Simulation summary

orthorhombic RuAsP [Pmn21, no. 31] | r2SCAN meta-GGA | net moment m per formula unit: 0.00 μ_B
monoclinic FeSr2SbO6 [C2/m, no. 12] | r2SCAN meta-GGA | magnetic moment: 0.00 μB per formula unit
hexagonal RuZrAs | r²SCAN+rVV10 | net moment: 0.00 μB/formula unit
trigonal SrBa3Si8 [P-3m1, no. 164] | r2SCAN meta-GGA | magnetic moment per formula unit: 0.00 μB
BaMoF6 [R-3m] | DFT (PBEsol) (remark: another spin order may be lower) | magnetic moment: 2.0 μB/formula unit
monoclinic Ti3Sc2O9 [C2/c, no. 15] | r2SCAN meta-GGA | total spin moment: 0.00 μB per formula unit
orthorhombic Ni6SiB2 [Immm, no. 71] | r2SCAN meta-GGA | total spin moment: 0.00 μB per formula unit
tetragonal MgB2C2 [I4/mcm, no. 140] | r2SCAN meta-GGA | net moment per formula unit: 0.00 μB
monoclinic RuCo [P2/m, no. 10] | DFT (PBEsol) | net moment m per formula unit: 0.44 μ_B
CaCd3Zn8Te12 [P1] | HSEsol | magnetic moment: 0.00 μB per formula unit
NbPdZn2 [Fm-3m] | DFT-LDA | total magnetic moment: 0.00 μB per formula unit
LiVWO6 [Cm] | r2SCAN meta-GGA | total magnetic moment per formula unit: 0.00 μB
orthorhombic GaMoB [Cmmm, no. 65] | r2SCAN meta-GGA | net magnetic moment: 0.00 μB/formula unit
tetragonal ZnCdMg6O8 [P4/mmm, no. 123] | r2SCAN meta-GGA | net magnetic moment: 0.00 μB per formula unit
rhombohedral Ir3Ba4Ge5 [R3, no. 146] | DFT (PBE) | total magnetic moment per formula unit: 0.00 μB
orthorhombic CuMg4Y [Cmmm, no. 65] | r2SCAN meta-GGA | magnetic moment: 0.00 μB/formula unit
hexagonal Mn3GeC2 [P63/mmc, no. 194] | DFT (PBE) | total spin moment per formula unit: 0.00 μB
monoclinic K2B4MnO9 [C2, no. 5] | r2SCAN meta-GGA (remark: another spin order may be lower) | magnetic moment: 2.99 μB per formula unit
CsRbGd2S4 [P-6m2] | r²SCAN+rVV10 | total magnetic moment: 0.00 μB per formula unit
orthorhombic ZrLaF7 [Pmmn, no. 59] | r²SCAN+rVV10 | magnetic moment: 0.00 μB/formula unit
rhombohedral UNa2I6 [R-3, no. 148] | LDA+U (remark: other calculations of this phase find no net moment) | total spin moment per formula unit: 2.00 μB
Pt15IrSe16 [Fmmm] | r2SCAN meta-GGA | total spin moment: 0.00 μB/formula unit
hexagonal LiBC (lithium borocarbide) [P63/mmc, no. 194] | r2SCAN meta-GGA | magnetic moment: 0.00 μB/formula unit
tetragonal BaAl2O4 (barium monoaluminate) [I-4, no. 82] | r2SCAN meta-GGA | magnetic moment: 0.00 μB/formula unit